Calculated properties

Task: estimate the derived from G0W0 from HSE06 result for Be2Se3Zn [Cc].
Answer: one-shot GW bandgap correction ΔEg on top of HSE06 0.86 eV

Task: estimate the derived from spin-polarised G0W0 from HSE06 result for Ag3Mn(NO3)F6 [P1] (start: HSE06).
Answer: one-shot GW bandgap correction ΔEg on top of HSE06 1.95 eV

Task: estimate the derived from G0W0 from HSE06 result for F10HN3O16P2Zr4 [P1].
Answer: one-shot GW bandgap correction ΔEg on top of HSE06 3.55 eV